First-principles data

We ran DFT-r2SCAN on ThLaSbSiO4 [Pbcm] and found that its cell volume V is 532.2 Å³ and its number of atoms in the cell is 32. When SnC [P6_3mc] is calculated with N12, the cell volume V is 126.0 Å³ and the number of formula units Z is 4.